{"formula": "Ru2BeO", "sg": "P3m1", "xc": "r2SCAN", "calculated density [g cm⁻³]": 9.08, "energy above the lowest-energy combination of other phases [meV atom⁻¹]": 149, "cohesive energy Ec [eV per atom]": 6.15, "total DOS at the Fermi energy [per eV per atom]": 0.39}
{"formula": "Y5SrP2S4", "sg": "P63/mmc", "xc": "r2SCAN", "calculated density [g cm⁻³]": 4.41, "energy above the lowest-energy combination of other phases [meV atom⁻¹]": 29, "cohesive energy Ec [eV per atom]": 5.61, "total DOS at the Fermi energy [per eV per atom]": 0.33}
{"formula": "Cr7Ge", "sg": "P4/mmm", "xc": "r2SCAN", "calculated density [g cm⁻³]": 6.94, "cohesive energy Ec [eV per atom]": 3.52, "total DOS at the Fermi energy [per eV per atom]": 0.434}
{"formula": "In8CoSc2", "sg": "P4/mmm", "xc": "r2SCAN", "calculated density [g cm⁻³]": 7.48, "energy above the lowest-energy combination of other phases [meV atom⁻¹]": 0, "cohesive energy Ec [eV per atom]": 3.20, "total DOS at the Fermi energy [per eV per atom]": 0.39}
{"formula": "TiZr2InN5", "sg": "Cm", "xc": "r2SCAN", "calculated density [g cm⁻³]": 5.30, "energy above the lowest-energy combination of other phases [meV atom⁻¹]": 82, "cohesive energy Ec [eV per atom]": 6.03, "total DOS at the Fermi energy [per eV per atom]": 0.15}
{"formula": "amorphous germanium-tellurium-selenium (30 at.% Ge, 57 at.% Te and 13 at.% Se)", "xc": "r2SCAN+rVV10", "remark": "a learned potential made the glass", "mass density (ρ) [g cm⁻³]": 5.227, "Young modulus [GPa]": 20.528, "average coordination number": 2.640, "mean bond distance [Å]": 2.624, "formation energy per atom [eV per atom]": 0.016}
{"formula": "a-Ta-Ge-Al-O (cation ratio Ta:Ge:Al = 58:31:11)", "xc": "r2SCAN+rVV10", "remark": "a learned potential made the glass", "mass density (ρ) [g cm⁻³]": 6.21}
{"formula": "Pd16N", "sg": "Im-3m", "case": "spin polarization neglected", "xc": "r2SCAN", "calculated density [g cm⁻³]": 11.51, "cohesive energy Ec [eV per atom]": 4.06, "total DOS at the Fermi energy [per eV per atom]": 1.513}
{"formula": "PtFrF6", "sg": "R-3m", "xc": "PBEsol", "calculated density [g cm⁻³]": 5.715, "mean nearest-neighbour distance [Å]": 2.074, "mean nearest-neighbour (NN) separation for fluorine [Å]": 1.900}
{"formula": "GaO(OH)·H2O", "sg": "P1", "case": "spin polarization neglected", "xc": "r2SCAN+U", "calculated density [g cm⁻³]": 3.62, "experiment": "Ga(OH)3 (phase not stated): density = 3.8 g/cm³"}
{"formula": "HgLi2SiSTe3", "sg": "Cm", "xc": "PBEsol", "calculated density [g cm⁻³]": 5.054, "mean nearest-neighbour distance [Å]": 2.421, "a [Å]": 8.375, "b lattice parameter [Å]": 8.608, "cell parameter along the c axis [Å]": 7.221, "lattice parameter β (conventional cell) [°]": 123.9}
{"formula": "Ni3Sc3Y2", "sg": "P21/c", "xc": "r2SCAN", "calculated density [g cm⁻³]": 5.05, "energy above the lowest-energy combination of other phases [meV atom⁻¹]": 51, "cohesive energy Ec [eV per atom]": 4.58, "total DOS at the Fermi energy [per eV per atom]": 0.79}